HgBe3Te4 in P-43m, No. 215 (biaxial ε∥ = +3%, (110) plane) was studied in DFT (PBEsol), where its mean atomic volume equals 26 Å3/atom.
BiTm2Na3Te6 in C2/m, No. 12 was studied in r2SCAN+rVV10 (remark: 4f levels left out), where its ΔE_hull equals 5 meV atom⁻¹, its volumetric mass density equals 6.17 g cm⁻³ and its SOC-corrected formation energy equals -1.209 eV/atom.
The F_{O} defect in Al4Sc2Sr6O15 in C2, No. 5 (Wyckoff site 4c, atomic coordinates 0.07, 0.61, 0.69) was studied in r2SCAN with HSE06 band edges (remark: further charges may be stable), where its trap level Et − Ev (1+/1-) equals 4.84 eV and its trap depth Ec − Et (1+/1-) equals 0.94 eV.
Within Boltzmann equation in r2SCAN, BeCd2O3 in Cmc21, No. 36 is found to have an off-diagonal fraction κOD/κL at 300 K (BTE, r2SCAN) of 5.32 %, a κph anisotropy ratio (max/min, 300 K, r2SCAN-BTE) of 1.24, a lowest directional κL at 300 K (r2SCAN, phonon BTE) of 4.93 W/(m K), a mean ratio of phonon line width to phonon frequency at 300 K (DFT-BTE, r2SCAN) of 2.52 % and an average lattice thermal conductivity at 300 K (r2SCAN) of 5.54 W/(m K).
Within r2SCAN meta-GGA, ZnNa2SiS4 in Pc, No. 7 is found to have a volumetric mass density of 2.505 g cm⁻³, an average distance from each atom to its closest neighbor of 2.303 Å, a unit-cell parameter a of 6.226 Å, a unit-cell edge length b of 6.329 Å, a lattice parameter c of 10.93 Å and a conventional unit cell angle β of 124.5 degrees.
Within WC, AlMgZn2Y4 in P4/mmm, No. 123 ((1+1) SL) is found to have a density of states N(E) averaged over approximately EF ± 0.4 eV of 0.798 states/eV per atom.
Within r2SCAN meta-GGA, monoclinic NbTbO4 (at 300 kelvin) is found to have a percentage ratio of third-order to harmonic forces under classical thermal sampling of 14, a four-phonon percentage of the total scattering rate of heat-carrying phonons of 7 and an off-diagonal contribution to lattice thermal conductivity in percent of 8.
OsTl2KCl8 in P2/m, No. 10 was studied in r2SCAN+rVV10, where its average QTAIM charge of K equals 0.88 e, its average QTAIM charge of Tl equals 0.79 e, its average QTAIM charge of Os equals 1.63 e and its average QTAIM charge of Cl equals -0.51 e.